Computed values

According to r2SCAN, with a whole hole, rhombohedral lanthanum iron oxide has a X-ray absorption cross section at the first maximum of the oxygen K edge in the full-core-hole approximation of 1.008 Mb, a photon energy of the first O K-edge NEXAFS peak (FCH) of 534.1 eV, a position of the first maximum in the first derivative of the full-core-hole O K-edge XAS spectrum of 529.6 eV and an energy of the strongest O K-edge peak (full core hole) of 534.1 eV.